First-principles data

crystal  symmetry  theory  result
chromic fluoride  #74  r2SCAN+U  unit cell volume 200.2 Å³; number of formula units Z 4; volume per atom 12.51 Å³
Li₄MoRu₃P₄  #38  PBE  unit cell volume (24 atoms) 374.4 Å³; volume per atom 15.60 Å³